DFT results

Compound; Space group; Functional; Result
CaMnC; P4/nmm; r2SCAN+rVV10; "mean atoms-in-molecules (AIM) charge on Ca 1.14 e; mean atoms-in-molecules (AIM) charge on Mn 0.75 e; mean atoms-in-molecules (AIM) charge on C -1.69 e"
SmB3O6; C2/c; r²SCAN; "mean atoms-in-molecules (AIM) charge on Sm 2.33 e; mean atoms-in-molecules (AIM) charge on B 2.44 e; mean atoms-in-molecules (AIM) charge on O -1.61 e"
Na5FeO4; Pbca; r2SCAN+U; "mean atoms-in-molecules (AIM) charge on Na 0.85 e; mean atoms-in-molecules (AIM) charge on Fe 1.63 e; mean atoms-in-molecules (AIM) charge on O -1.47 e"
V4MoMn; P4/mmm; r²SCAN; "mean atoms-in-molecules (AIM) charge on V 0.37 e; mean atoms-in-molecules (AIM) charge on Mo -0.76 e; mean atoms-in-molecules (AIM) charge on Mn -0.72 e"
CeZrF7; P21; r2SCAN+U; "mean atoms-in-molecules (AIM) charge on Ce 2.42 e; mean atoms-in-molecules (AIM) charge on Zr 2.91 e; mean atoms-in-molecules (AIM) charge on F -0.76 e"
PtAu8Zn2; C2/m; r²SCAN; "mean atoms-in-molecules (AIM) charge on Pt -0.15 e; mean atoms-in-molecules (AIM) charge on Au -0.16 e; mean atoms-in-molecules (AIM) charge on Zn 0.70 e"
Y8As4PS3; R-3m; r²SCAN; "mean atoms-in-molecules (AIM) charge on Y 1.80 e; mean atoms-in-molecules (AIM) charge on As -1.91 e; mean atoms-in-molecules (AIM) charge on P -2.00 e; mean atoms-in-molecules (AIM) charge on S -1.60 e"
ScMn6Sn2Ge4; P6/mmm; r²SCAN; "mean atoms-in-molecules (AIM) charge on Sc 1.56 e; mean atoms-in-molecules (AIM) charge on Mn 0.22 e; mean atoms-in-molecules (AIM) charge on Sn -0.01 e; mean atoms-in-molecules (AIM) charge on Ge -0.71 e"
Y6TiBi2; P-62m; r2SCAN+rVV10; "mean atoms-in-molecules (AIM) charge on Y 1.13 e; mean atoms-in-molecules (AIM) charge on Ti -2.67 e; mean atoms-in-molecules (AIM) charge on Bi -2.07 e"
1T-PdS2; -; r2SCAN+rVV10; "mean atoms-in-molecules (AIM) charge on Pd 0.57 e; mean atoms-in-molecules (AIM) charge on S -0.28 e"
Y3AgSnSe7; P63; r²SCAN; "mean atoms-in-molecules (AIM) charge on Ag 0.19 e; mean atoms-in-molecules (AIM) charge on Y 1.99 e; mean atoms-in-molecules (AIM) charge on Sn 1.29 e; mean atoms-in-molecules (AIM) charge on Se -1.06 e"
Ca2Pt5P2; P4/mmm; r²SCAN; "mean atoms-in-molecules (AIM) charge on Ca 1.41 e; mean atoms-in-molecules (AIM) charge on Pt -0.52 e; mean atoms-in-molecules (AIM) charge on P -0.10 e"
SrCaLa2Pt; P4/mmm; r²SCAN; "mean atoms-in-molecules (AIM) charge on Sr 0.72 e; mean atoms-in-molecules (AIM) charge on Ca 1.23 e; mean atoms-in-molecules (AIM) charge on La 0.35 e; mean atoms-in-molecules (AIM) charge on Pt -2.65 e"
Ca8Rh2Ag; Cm; r²SCAN; "mean atoms-in-molecules (AIM) charge on Ca 1.12 e; mean atoms-in-molecules (AIM) charge on Rh -3.36 e; mean atoms-in-molecules (AIM) charge on Ag -2.24 e"
Mg6Zn5Al; Cmmm; r²SCAN; "mean atoms-in-molecules (AIM) charge on Mg 1.54 e; mean atoms-in-molecules (AIM) charge on Zn -1.55 e; mean atoms-in-molecules (AIM) charge on Al -1.48 e"
ZrAu5; C2/m; r²SCAN; "mean atoms-in-molecules (AIM) charge on Zr 1.90 e; mean atoms-in-molecules (AIM) charge on Au -0.38 e"
CaNi12; I4/mmm; r²SCAN; "mean atoms-in-molecules (AIM) charge on Ca 1.36 e; mean atoms-in-molecules (AIM) charge on Ni -0.11 e"
LaMnNi4; Cmmm; r²SCAN; "mean atoms-in-molecules (AIM) charge on La 1.40 e; mean atoms-in-molecules (AIM) charge on Mn 0.41 e; mean atoms-in-molecules (AIM) charge on Ni -0.45 e"
FeCu3; P-6m2; r²SCAN; "mean atoms-in-molecules (AIM) charge on Fe 0.18 e; mean atoms-in-molecules (AIM) charge on Cu -0.06 e"
Zr2Ir3Si; R-3m; r²SCAN; "mean atoms-in-molecules (AIM) charge on Zr 1.70 e; mean atoms-in-molecules (AIM) charge on Ir -1.39 e; mean atoms-in-molecules (AIM) charge on Si 0.76 e"
La3Mg2SbO9; P21/c; r²SCAN; "mean atoms-in-molecules (AIM) charge on La 2.14 e; mean atoms-in-molecules (AIM) charge on Mg 1.75 e; mean atoms-in-molecules (AIM) charge on Sb 3.03 e; mean atoms-in-molecules (AIM) charge on O -1.44 e"
BaIn2Ge2; I4/mmm; r²SCAN; "mean atoms-in-molecules (AIM) charge on Ba 1.31 e; mean atoms-in-molecules (AIM) charge on In 0.03 e; mean atoms-in-molecules (AIM) charge on Ge -0.68 e"
VRhZn; P4/nmm; r²SCAN; "mean atoms-in-molecules (AIM) charge on V 0.72 e; mean atoms-in-molecules (AIM) charge on Rh -0.94 e; mean atoms-in-molecules (AIM) charge on Zn 0.22 e"
SrTeO4; Pbcn; r²SCAN; "mean atoms-in-molecules (AIM) charge on Sr 1.70 e; mean atoms-in-molecules (AIM) charge on Te 3.39 e; mean atoms-in-molecules (AIM) charge on O -1.27 e"